First-principles data

At the r2SCAN+rVV10 level, C13H9BrN4 (Cc) shows an electron mass (at 5° from [101]) of 2.4 m_e, an electron mass (along b) of 10 m_e and an electron mass (along [10−1]) of 19 m_e.